formula, space group, method, result
KTh2V3O12, C2/c, r²SCAN, E_f -3.12 eV/atom
NbSe2Cl2, #12, r²SCAN, net spin moment 0.00 μ_B/atom